At the r2SCAN+rVV10 level, Cu3AlAs2 [#8] shows a unit cell volume of 2565 Å³, a number of atoms in the cell of 156 and a volume per atom of 16.44 Å³.
According to GGA-PBEsol, AuGa2 [#164] has a volume of the conventional unit cell (Z = 1) of 51.93 Å³.
At the MACE-MPA-0 (machine-learned potential) level, Ag3In [#59] shows a volume of the unit cell of 151.6 Å³ and a number of atoms in the cell of 8.
At the rev-vdW-DF2 level, ZrPt3Se5Te3 [#156] shows a unit cell volume of 278.6 Å³ and a number of atoms in the cell of 12.
At the PBEsol+D3(BJ) level, InGaSe2 [#8] (remark: doubtful: it relaxed to a cell whose proportions differ from the given one's by over 8%) shows a unit cell volume (24 atoms) of 552.6 Å³ and a volume per atom of 23.02 Å³.
According to PET-OMat-S (machine-learned potential), In2Ga2NAs3 [Pmm2] has a unit-cell volume (8 atoms) of 182.3 Å³ and a volume per atom of 22.79 Å³.
At the GGA-PBEsol level, Ga3Al2N2Sb2P [#8] shows a volume of the conventional unit cell (Z = 2) of 367.9 Å³.
At the r²SCAN level, Nb3C [#63] shows a volume of the conventional unit cell of 231.6 Å³ and a number of atoms in the cell of 16.
According to LDA, MgZnO2 [#115] has a volume of the conventional unit cell of 45.50 Å³ and a number of formula units Z of 1.
According to GGA-PBEsol, Sr2TiSnO6 [#225] has a cell volume of 502.6 Å³ and a number of atoms in the cell of 40.
At the PBE+U level, CsK2CoF5 [#127] shows a unit cell volume (18 atoms) of 351.7 Å³ and a volume per atom of 19.54 Å³.
According to r²SCAN, PaHfMoRe3 [#186] has a volume of the conventional unit cell of 218.8 Å³ and a number of atoms in the cell of 12.
According to SevenNet-0 (machine-learned potential), CaSn3Ta4O14 [R-3m] has a volume of the conventional unit cell (hexagonal axes, Z = 3) of 914.5 Å³.
At the LDA level, CsNa2VSe4 [#121] shows a unit cell volume (Z = 2) of 465.9 Å³ and a volume per atom of 29.12 Å³.
At the SevenNet-l3i5 (machine-learned potential) level, RuCo [#6] shows a unit cell volume of 99.01 Å³ and a number of formula units Z of 4.
At the r²SCAN level, TiCu [Pmma] shows a unit cell volume of 56.79 Å³ and a number of atoms in the cell of 4.
According to PET-OMat-S (machine-learned potential), Ti4Pt3NiGe4 [#160] has a unit cell volume (hexagonal axes) of 621.3 Å³ and a number of atoms in the cell of 36.
According to PET-MAD-S 1.6 (machine-learned potential), TiGeC2 [P63mc] has a cell volume V (Z = 2) of 100.7 Å³.
At the LDA level, HfTaSe4 [#164] shows a volume of the conventional unit cell of 261.0 Å³ and a number of atoms in the cell of 12.
According to r²SCAN, LaTi2Ni2 [#139] has a unit cell volume of 182.4 Å³ and a number of atoms in the cell of 10.
According to GGA-PBEsol, CeNiBi [#216] has a volume of the unit cell (12 atoms) of 274.3 Å³.
At the r²SCAN level, Pd2Cu5 [#15] shows a unit cell volume of 351.1 Å³, a number of atoms in the cell of 28 and a volume per atom of 12.54 Å³.
According to r²SCAN, Hf3TiIn [#63] has a unit cell volume of 419.8 Å³, a number of atoms in the cell of 20 and a volume per atom of 20.99 Å³.
According to r²SCAN, Cu3InO6 [#2] has a unit cell volume (80 atoms) of 1021 Å³ and a volume per atom of 12.76 Å³.